Task: estimate the TPSS result for Ag5 Hf1 in P4/mmm (remark: doubtful).
Answer: extinction coefficient at 589 nm 3.901